Tl2SiS3 [P-1, no. 2], S_Si, in the growth environment that most promotes this defect | r²SCAN+rVV10 with HSE06 band edges | defect formation energy at the valence band maximum (q = 0) 0.85 eV | defect formation energy at the valence band maximum (q = -1) 1.86 eV | defect formation energy at the valence band maximum (q = -2) 3.40 eV | defect formation energy at the valence band maximum (q = -3) 5.49 eV | defect formation energy at the valence band maximum (q = -4) 7.17 eV
double perovskite Ba2ZnMoO6, N_O, in the growth environment that most promotes this defect | r²SCAN with HSE06 band edges | defect formation energy at the valence band maximum (q = 0) 2.67 eV | defect formation energy at the valence band maximum (q = -1) 4.12 eV
ErCuS2 [Pnma, no. 62], Mg_Er, in the growth environment that most promotes this defect | r²SCAN with HSE06 band edges (remark: further charges may be stable) | defect formation energy at the valence band maximum (q = +1) 1.91 eV | defect formation energy at the valence band maximum (q = -1) 1.28 eV
MgGaF5 [C222_1, no. 20], Mg_Ga, in the growth environment that most promotes this defect | r²SCAN with HSE06 band edges (remark: further charges may be stable) | defect formation energy at the valence band maximum (q = -1) 3.94 eV
Sr2SnS4 [Ama2], Sb on Sn's site, in the growth that favours it most | r²SCAN+rVV10 with HSE06 band edges (remark: further charges may be stable) | defect formation energy at the valence band maximum (q = +1) -1.13 eV | defect formation energy at the valence band maximum (q = 0) 1.06 eV | defect formation energy at the valence band maximum (q = -1) 3.17 eV
SrCuSbOSe2 [P2_1/m, no. 11], Dy_Sr, in the growth environment that most promotes this defect | r²SCAN with HSE06 band edges | defect formation energy at the valence band maximum (q = +1) 0.38 eV | defect formation energy at the valence band maximum (q = 0) 1.97 eV | defect formation energy at the valence band maximum (q = -1) 3.07 eV
PdTiO4 [I41md], F on O's site, site 8b at 0 0.3 0.5, in equilibrium with the phases into which the crystal would decompose | r²SCAN with HSE06 band edges (remark: further charges may be stable) | defect formation energy at the valence band maximum (q = +1) -1.04 eV
beta-Ca3Al2N4, H_i, in the growth environment that most promotes this defect | r²SCAN with HSE06 band edges (remark: further charges may be stable) | defect formation energy at the valence band maximum (q = +1) -0.81 eV | defect formation energy at the valence band maximum (q = -1) 3.64 eV